With DFT (r2SCAN), we obtain for NbMoAlC (P-6m2) a volume per atom of 13.9 A^3/atom.
With vdW-DF-C09, we obtain for InBPSb (R3m) (under biaxial strain of +1.5% in the (0001) plane) an electron effective mass of 0.18 m0.
Calculations on Li8PtO6 (R-3) with DFT (r2SCAN) yield an electron effective mass of 3.53 m0.
Calculations on Li₂TaPO₆ (R-3) with DFT (LDA) yield a hole effective mass (harmonic mean over directions) of 3.382 m0.